Simulation summary

1. Cu2Sb-type MnAlGe in P4/nmm: r2SCAN meta-GGA cell volume V 89.16 Å³, number of formula units Z 2, volume per atom 14.86 Å³
2. BiAsPoS2 in P2_1/c: r2SCAN meta-GGA cell volume V (20 atoms) 589.2 Å³